cubic CdTe(110) on an orthorhombic Ag2GeS3(100) substrate
functional: r²SCAN+rVV10
work of separation W_sep: 0.21 J/m2
d_min (film–substrate): 2.78 Å
interfacial dipole: -0.40 eV

Zr(0001) in contact with Li2O(111) (antifluorite type)
functional: r²SCAN+rVV10
remark: this method failed a lab check: a work of adhesion's change between two substrates
work of separation W_sep: 0.810 J/m2
work of adhesion (capped at twice the metal surface energy): 0.808 J/m2
Young's contact angle: 126 deg

orthorhombic Sc2Se3(001) on a yellow TlI(001) substrate
functional: r²SCAN+rVV10
work of separation W_sep: 0.54 J/m2
d_min (film–substrate): 2.95 Å
interfacial dipole: 0.60 eV

tetragonal XeF2(110) on a cubic GaN(110) substrate
functional: r²SCAN+rVV10
work of separation W_sep: 1.33 J/m2
d_min (film–substrate): 1.79 Å
interfacial dipole: 0.421 eV